DFT results

RbBeSb [P6_3/mmc, hexagonal] by PBEsol → cell volume V 174.2 Å³, number of atoms in the cell 6